Laboratory data

Experiment gives KMgF3 (cubic perovskite, Pm-3m, Z = 1) a cell volume of 63.47 Å³.